DFT results

crystal; symmetry; method; result
Mg6Co2Ag; P-3m1, No. 164; MACE-MPA-0 (machine-learned potential); volume of the conventional unit cell (Z = 1) 156.2 Å³
LaYScGa2; F222, No. 22; DFT (r2SCAN); volume of the conventional unit cell (20 atoms) 517.8 Å³
K2SbCl6; P-1; DFT (r2SCAN); "volume of the conventional unit cell 532.6 Å³; number of formula units Z 2; volume per atom 29.59 Å³"
Ce2Co3Be; R-3m, No. 166; DFT-PBE; "volume of the conventional unit cell (hexagonal axes) 261.5 Å³; number of atoms in the cell 18"
Sr4Ni3C18; P-3m1, No. 164; r2SCAN+rVV10; volume of the conventional unit cell (Z = 1) 313.0 Å³
CuMg2Ta2O8; C2/c, No. 15; DFT (r2SCAN); volume of the conventional unit cell (52 atoms) 576.2 Å³
Ga6BAs7; R3m, No. 160; GFN1-xTB (tight binding); volume of the conventional unit cell (hexagonal axes, 42 atoms) 941.9 Å³
Ti5SnAs6; C2/m; SevenNet-0 (machine-learned potential); "volume of the conventional unit cell (24 atoms) 439.6 Å³; volume per atom 18.32 Å³"